First-principles data

triclinic Ba2Cu2F12Ni (space group P-1, triclinic) by r2SCAN+U -> electron density-of-states effective mass 2.7 m0, conduction-band effective DOS at 300 K 1.1e+20 cm⁻³, ΔE to next CB (same spin) 0.32 eV, separation between E_c↑ and E_c↓ 4.34 eV, hole effective mass m_h* 5.4 m0, hole density-of-states effective mass 3.3 m0
orthorhombic CeO8UY2 (space group Pmmm, orthorhombic) by r2SCAN -> electron density-of-states effective mass 7.2 m0, conduction-band effective DOS at 300 K 4.9e+20 cm⁻³, energy offset of the second conduction band from the first 0.04 eV, hole effective mass m_h* 1.0 m0, hole density-of-states effective mass 1.2 m0, 300 K effective density of valence-band states N_V 3.3e+19 cm⁻³
tetragonal Ag2AlSe4Tl (space group I-4, tetragonal) by r2SCAN+rVV10 -> electron density-of-states effective mass 0.085 m0, conduction-band effective DOS at 300 K 6.2e+17 cm⁻³, energy offset of the second conduction band from the first 2.52 eV, hole effective mass m_h* 1.1 m0, hole density-of-states effective mass 2.9 m0, 300 K effective density of valence-band states N_V 1.2e+20 cm⁻³
Cs3Nb2I9 (space group P63/mmc) by r2SCAN+rVV10 -> electron density-of-states effective mass 10 m0, conduction-band effective DOS at 300 K 8e+20 cm⁻³, ΔE to next CB (same spin) 0.00 eV, hole effective mass m_h* 3.0 m0, hole density-of-states effective mass 4.1 m0, 300 K effective density of valence-band states N_V 2.1e+20 cm⁻³